Calculated properties

r2SCAN meta-GGA predicts that a dilute W solute in rock-salt ZrN [Fm-3m] has a heat of solution of W of 1.34 eV, a heat of solution of W at saturation of 1.34 eV and a change of volume by one atom of W of -4.4 Å³.